Calculated properties

compound & space group & functional & ΔHf [eV/atom] \\
\hline
InK3Rb2Br6 & C2/m, no. 12 & r2SCAN+rVV10 & -1.76 \\